Calculated properties

When rhombohedral Hf2V3Fe (No. 166) is calculated with r²SCAN, the distance to the convex hull is 0.0 meV atom⁻¹, the cohesive energy is 5.33 eV/atom, the electronic density of states at the Fermi level N(E_F) is 0.95 per eV per atom, the Sommerfeld parameter γ from the bare DOS at E_F is 13.44 mJ/(mol K²), the crystallographic density D_x is 9.99 g/cm^3 and the energy of formation including the spin-orbit interaction is -0.104 eV/atom.